First-principles data

crystal	space group	functional	reflectance (λ = 450 nm) [%]	reflectance (λ = 550 nm) [%]	reflectance (λ = 633 nm) [%]	reflectance (λ = 650 nm) [%]
CRh3Sr	Pm-3m	DFT (r2SCAN)	54	61	57	57
L10 GaMn	P4/mmm	DFT (r2SCAN)	47	46	49	50